Within r²SCAN, Na2CdGeO4 (space group Pc) is found to have a total magnetic moment of 0.00 μB per formula unit.
Within PBE+U, triclinic Rb2Fe3Ge5O14 (space group P-1) (remark: another spin order may be lower) is found to have a total magnetic moment of 4.01 μB per formula unit.
Within GGA-PBEsol, orthorhombic TaMnNiRh5 (space group Pmmm) (remark: another spin order may be lower) is found to have a total magnetic moment of 3.16 μB per formula unit.
EuHCl (space group P4/nmm) was studied in GGA-PBEsol, where its total magnetic moment equals 7.00 μB per formula unit.